Computed values

Bi2CaO6 (P-31m); GW (G0W0 from PBEsol); calculated VBM–CBM gap: 2.49 eV
lutetium nitride (Fm-3m); SCAN; calculated VBM–CBM gap: 0.15 eV; vs experimental value: band gap = 1.6 eV (rock-salt)